DFT-r2SCAN predicts that Ba₂TiRuO₆ (Fm-3m, #225) has a volume of the unit cell of 510.8 Å³ and a number of formula units Z of 4.